Compound & Symmetry & Theory & Specific heat at constant volume at 298 K [J/(g K)] \\
\hline
SrBi$_{2}$Te$_{4}$ & R$\bar{3}$m & r²SCAN+rVV10 & 0.169 \\
CsIOF$_{4}$ & Pnma & r2SCAN & 0.426 \\
Rb$_{2}$Cd(CO$_{3}$)$_{2}$ & R$\bar{3}$m & r2SCAN & 0.471 \\
RhPTe & P2$_{1}$3 & r2SCAN & 0.257 \\
Mg$_{4}$ZnO$_{5}$ & C2/m & r2SCAN & 0.779 \\
Zn$_{2}$Ti$_{3}$O$_{8}$ & P4$_{3}$32 & r2SCAN & 0.600 \\
CaAlO(BO$_{3}$) & Ccc2 & r2SCAN & 0.782 \\
BGGS (BaGa$_{2}$GeS$_{6}$) & P1 & r2SCAN & 0.412 \\
RbKNa$_{2}$S$_{2}$ & P4mm & r²SCAN+rVV10 & 0.607 \\
CaGaO(BO3) & Ccc2 & r2SCAN & 0.635 \\
Cu4HfTe4 & I-42m & r²SCAN+rVV10 & 0.230 \\
Nd3MnGaS7 & P63 & r2SCAN & 0.352 \\